Calculated properties

Within r2SCAN meta-GGA, Ca$_{3}$Zn$_{7}$Ga$_{4}$ (C2/m, No. 12) is found to have an elastic constant (C11) of 131 GPa, an elastic constant (C12) of 26.1 GPa, an elastic constant (C13) of 26.9 GPa, an elastic constant (C22) of 149 GPa, an elastic constant (C23) of 34.8 GPa and an elastic constant (C33) of 126 GPa.